At the r2SCAN level, amorphous SiAlZrBON (26.6 at.% Si, 5 at.% Al, 4.6 at.% Zr, 2.3 at.% B, 37.5 at.% O and 24 at.% N) (remark: a learned potential made the glass) shows a static dielectric constant of 7.653. According to r2SCAN, amorphous Se-Sb-As (23 at.% Sb and 19 at.% As, balance Se) (remark: a learned potential made the glass) has a static dielectric constant of 18.689. At the r2SCAN level, amorphous zinc tin gallium indium oxide (Sn/(Zn+Sn+Ga+In) = 0.26, Ga/(Zn+Sn+Ga+In) = 0.17, In/(Zn+Sn+Ga+In) = 0.11) (remark: a learned potential made the glass) shows a static dielectric constant of 13.737. At the r2SCAN level, amorphous tin gallium hafnium oxide (Ga/(Sn+Ga+Hf) = 0.17, Hf/(Sn+Ga+Hf) = 0.16) (remark: a learned potential made the glass) shows a static dielectric constant of 15.386. At the r2SCAN level, amorphous SiAlON (19.8 at.% Si, 18.3 at.% Al, 52.1 at.% O and 9.9 at.% N) (remark: a learned potential made the glass) shows a static dielectric constant of 6.985. According to r2SCAN, amorphous Si86Ti14 oxide (remark: a learned potential made the glass) has a static dielectric constant of 4.559. At the r2SCAN level, amorphous silicon boron oxide (B/(Si+B) = 0.45) (remark: a learned potential made the glass) shows a static dielectric constant of 3.781. At the r2SCAN level, amorphous Te-Ge-Se (34 at.% Ge and 27 at.% Se, balance Te) (remark: a learned potential made the glass) shows a static dielectric constant of 19.468. At the r2SCAN level, amorphous SiLaAlON (28.9 at.% Si, 8.7 at.% La, 3.7 at.% Al, 23.5 at.% O and 35.2 at.% N) (remark: a learned potential made the glass) shows a static dielectric constant of 12.073. At the r2SCAN level, amorphous niobium barium tellurium oxide (Nb/(Nb+Ba+Te) = 0.32, Ba/(Nb+Ba+Te) = 0.09) (remark: a learned potential made the glass) shows a static dielectric constant of 22.697. According to r2SCAN, amorphous Al35Hf24Si24Zr17 oxynitride with 9% N (remark: a learned potential made the glass) has a static dielectric constant of 13.030. According to r2SCAN+rVV10, amorphous Ge24Te44S32 (remark: a learned potential made the glass; the alloy has partly unmixed) has a static dielectric constant of 15.0. According to r2SCAN, amorphous silicon magnesium aluminum oxide (Mg/(Si+Mg+Al) = 0.21, Al/(Si+Mg+Al) = 0.1) (remark: a learned potential made the glass) has a static dielectric constant of 5.379. According to r2SCAN, amorphous B-N (46 at.% N, balance B, density 2.151 g/cm³) (remark: a learned potential made the glass) has a static dielectric constant of 6.901. At the r2SCAN level, amorphous S-Ge-Se (37 at.% Ge and 13 at.% Se, balance S) (remark: a learned potential made the glass) shows a static dielectric constant of 8.482. According to r2SCAN, amorphous tin indium aluminum oxide (In/(Sn+In+Al) = 0.33, Al/(Sn+In+Al) = 0.26) (remark: a learned potential made the glass) has a static dielectric constant of 14.011. According to r2SCAN, amorphous SiSrBON (29.2 at.% Si, 10.3 at.% Sr, 3.4 at.% B, 23.4 at.% O and 33.7 at.% N) (remark: a learned potential made the glass) has a static dielectric constant of 8.850. According to r2SCAN, amorphous aluminum strontium hafnium niobium oxide (Sr/(Al+Sr+Hf+Nb) = 0.27, Hf/(Al+Sr+Hf+Nb) = 0.23, Nb/(Al+Sr+Hf+Nb) = 0.22) (remark: a learned potential made the glass) has a static dielectric constant of 14.6. According to r2SCAN, amorphous Si79B11Al10 oxynitride with 17% N (remark: a learned potential made the glass) has a static dielectric constant of 4.642. According to r2SCAN, amorphous As31Se69 (remark: a learned potential made the glass) has a static dielectric constant of 10.641. According to r2SCAN, amorphous Sb43Ge11Se25Te21 (remark: a learned potential made the glass) has a static dielectric constant of 34.042. At the r2SCAN level, amorphous titanium niobium lanthanum oxide (Nb/(Ti+Nb+La) = 0.37, La/(Ti+Nb+La) = 0.1) (remark: a learned potential made the glass) shows a static dielectric constant of 28.556. At the r2SCAN level, amorphous silicon boron lanthanum oxide (B/(Si+B+La) = 0.23, La/(Si+B+La) = 0.2) (remark: a learned potential made the glass) shows a static dielectric constant of 7.156. At the r2SCAN level, amorphous IGTO (In:Sn:Ga = 53:40:7) (remark: a learned potential made the glass) shows a static dielectric constant of 14.9. At the r2SCAN level, amorphous Al60Si23Ta17 oxide (remark: a learned potential made the glass) shows a static dielectric constant of 8.312. According to r2SCAN, amorphous Si68B32 oxynitride with 50% N (remark: a learned potential made the glass) has a static dielectric constant of 5.346. At the r2SCAN level, amorphous HfLaAlON (27.6 at.% Hf, 8.9 at.% La, 2.3 at.% Al, 39.1 at.% O and 22 at.% N) (remark: a learned potential made the glass) shows a static dielectric constant of 22.686. At the r2SCAN level, amorphous Al50Si50 oxynitride with 28% N (remark: a learned potential made the glass) shows a static dielectric constant of 7.303. At the r2SCAN level, amorphous B52P22Al18Li8 oxide (remark: a learned potential made the glass) shows a static dielectric constant of 4.381. According to r2SCAN, amorphous Si88Al12 oxide (remark: a learned potential made the glass) has a static dielectric constant of 4.011. According to r2SCAN, amorphous As32Sb31Te37 (remark: a learned potential made the glass) has a static dielectric constant of 37.599. At the r2SCAN level, amorphous IZO (Zn:In = 67:33) (remark: a learned potential made the glass) shows a static dielectric constant of 14.0.